DFT results

According to r²SCAN+rVV10, SnLi2Br6 (R-3, no. 148) has a net magnetic moment of 0.00 μB/formula unit.
According to r²SCAN, Rh2BaP2 (I4/mmm, no. 139) has a magnetic moment of 0.00 μB per formula unit.
According to r²SCAN, Ti5Ru (P4/mmm) has a magnetic moment per formula unit of 0.00 μB.
According to r²SCAN+U, RbFeS2O8 (P-3, no. 147) has a net moment of 0.00 μB per formula unit.
According to PBE+U, Cr2Ca2GeO7 (P-42_1m, no. 113) (remark: another spin order may be lower) has a total spin moment of 6.0 μB per formula unit.
According to GGA-PBEsol, ReMnSr2O6 (Fm-3m, no. 225) (remark: doubtful) has a total spin moment of 1.47 μB/formula unit.
According to LDA, Ni3PdCo2Fe2 (Pmm2, no. 25) (remark: another spin order may be lower) has a magnetic moment of 11.06 μB per formula unit.
At the optB88-vdW level, VHf2S3Se3 (P3m1, no. 156) (remark: another spin order may be lower) shows a total magnetic moment of 1.09 μB per formula unit.